Calculated properties

Formula & Symmetry & Case & Method & Remark & Result \\
\hline
sodalite-type Mg4P6N12S & - & N_S & DFT-HSE06 & - & (-1/0) acceptor level above the valence band 1.82 eV; (-1/0) acceptor level below the conduction band 4.53 eV \\
boron nitride & F-43m & S_N–Vac_B center & DFT-HSE06 & - & (-2/-1) double acceptor level above the valence band 3.34 eV; (-2/-1) double acceptor level below the conduction band 2.46 eV \\
Ba2BiTaO6 & C2/m & Vac_O, Wyckoff 8j, x = 0.03, y = 0.27, z = 0.31 & DFT-HSE06 & further charges may be stable; The perfect crystal gains by a distortion that a defect or a carrier set off in another calculation, so it is probably unstable at 0 K, and these numbers are for the undistorted form & (0/+2) transition level above the valence band 2.13 eV; (0/+2) transition level below the conduction band 1.40 eV \\
K3NbSe4 & Pnma & As_Se, 4c site (0.48, 0.25, 0.08) & DD-RSH-CAM & further charges may be stable & (-1/0) acceptor level above the valence band 1.73 eV; (-1/0) acceptor level below the conduction band 1.86 eV \\
Sr3ZnPtO6 & R-3c & Pt vacancy & r²SCAN with HSE06 band edges & further charges may be stable & (0/+2) transition level above the valence band 0.01 eV; (0/+2) transition level below the conduction band 4.38 eV; (-4/-3) transition level above the valence band 1.70 eV; (-4/-3) transition level below the conduction band 2.69 eV \\
2H-WS2 & P63/mmc & Y on W's site & DFT-HSE06 & further charges may be stable & (-1/0) acceptor level above the valence band 0.09 eV; (-1/0) acceptor level below the conduction band 1.50 eV \\
rock-salt lead sulfide & - & F_S & r²SCAN+rVV10 with HSE06 band edges & further charges may be stable & (0/+1) donor level above the valence band 0.80 eV; (0/+1) donor level below the conduction band 0.00 eV \\
bismuth oxyiodate & Pca2_1 & S_O, 4a site at (0.15, 0.7, 0.23) & r²SCAN+rVV10 with HSE06 band edges & further charges may be stable & (0/+2) transition level above the valence band 1.94 eV; (0/+2) transition level below the conduction band 1.61 eV \\
Al4SiO8 & C2/m & N on O's site, site 4i at 0.36 0 0.54 & r²SCAN with HSE06 band edges & - & (-1/0) acceptor level above the valence band 2.06 eV; (-1/0) acceptor level below the conduction band 4.57 eV \\
Zn2SnSe4 & I-4 & Li_Zn, 2a site at (0, 0, 0) & DD-RSH-CAM & - & (-1/0) acceptor level above the valence band 0.07 eV; (-1/0) acceptor level below the conduction band 2.07 eV \\
La5O2NS4 & C2/m & Vac_O, Wyck. 4i, x/a = 0.5, y/b = 0, z/c = 0.09 & DD-RSH-CAM & further charges may be stable & (+1/+2) double donor level above the valence band 1.63 eV; (+1/+2) double donor level below the conduction band 1.03 eV; (0/+1) donor level above the valence band 2.42 eV; (0/+1) donor level below the conduction band 0.24 eV \\
La2SnS5 & Pbam & Sn on S's site, site 4g at 0.19 0.07 0 & r²SCAN with HSE06 band edges & further charges may be stable & (+3/+4) transition level above the valence band 0.15 eV; (+3/+4) transition level below the conduction band 0.44 eV; (+2/+3) triple donor level above the valence band 0.33 eV; (+2/+3) triple donor level below the conduction band 0.26 eV; (0/+2) transition level above the valence band 0.57 eV; (0/+2) transition level below the conduction band 0.03 eV \\
polar orthorhombic hafnium oxide & Pca2_1 & La_Hf–Zr_Hf center & DFT-HSE06 & the host may rearrange around La_Hf–Zr_Hf(+1); the host may rearrange around La_Hf–Zr_Hf(+2) & (+1/+2) double donor level above the valence band 0.40 eV; (+1/+2) double donor level below the conduction band 5.68 eV \\
ordered Ga0.25Al0.75N & Pm & Al_i & DFT-HSE06 & - & (-1/0) acceptor level above the valence band 4.56 eV; (-1/0) acceptor level below the conduction band 0.37 eV \\
rutile titanium dioxide & - & Pt_Ti & DD-RSH-CAM & - & (-2/-1) double acceptor level above the valence band 3.54 eV; (-2/-1) double acceptor level below the conduction band 0.53 eV \\
B-Ta2O5 & C2/c & Sc on Ta's site & DFT-HSE06 & further charges may be stable & (-2/0) transition level above the valence band 1.15 eV; (-2/0) transition level below the conduction band 3.56 eV \\
half-Heusler ScPtSb & - & Ge_Sb & DFT-HSE06 & - & (-1/0) acceptor level above the valence band 0.02 eV; (-1/0) acceptor level below the conduction band 0.92 eV \\
Cu2BeSnS4 & I-42m & interstitial H & r²SCAN with HSE06 band edges & further charges may be stable & (-1/+1) transition level above the valence band 0.90 eV; (-1/+1) transition level below the conduction band 0.26 eV \\
Rb2Pt3S4 & Fmmm & Pt_i & r²SCAN+rVV10 with HSE06 band edges & - & (+1/+2) double donor level above the valence band 0.20 eV; (+1/+2) double donor level below the conduction band 2.17 eV; (0/+1) donor level above the valence band 0.61 eV; (0/+1) donor level below the conduction band 1.76 eV \\
Sr3Mg2Cu2As4 & P-3m1 & Fe_Mg & r²SCAN with HSE06 band edges & - & (-1/0) acceptor level above the valence band 0.55 eV; (-1/0) acceptor level below the conduction band 0.44 eV \\
Mg3Nb2O8 & Cmce & Mg vacancy, site 8e at 0.25 0.13 0.25 & r²SCAN with HSE06 band edges & - & (-2/-1) double acceptor level above the valence band 1.68 eV; (-2/-1) double acceptor level below the conduction band 4.44 eV \\
CsDyS4 & P4/nbm & Vac_S & DFT-HSE06 & further charges may be stable; 4f levels left out & (-2/0) transition level above the valence band 1.67 eV; (-2/0) transition level below the conduction band 0.32 eV \\
LiHo3Ge2O8F2 & C2/c & Vac_O, Wyck. 8f, x/a = 0.23, y/b = 0.41, z/c = 0.67 & r²SCAN with HSE06 band edges & further charges may be stable; 4f levels left out & (0/+2) transition level above the valence band 2.88 eV; (0/+2) transition level below the conduction band 3.30 eV \\
CdGa4As4Se & R3m & As vacancy, site 3a at 0 0 0.05 & DD-RSH-CAM & further charges may be stable & (+1/+3) transition level above the valence band 0.26 eV; (+1/+3) transition level below the conduction band 1.03 eV; (0/+1) donor level above the valence band 1.01 eV; (0/+1) donor level below the conduction band 0.28 eV; (-1/0) acceptor level above the valence band 1.05 eV; (-1/0) acceptor level below the conduction band 0.25 eV \\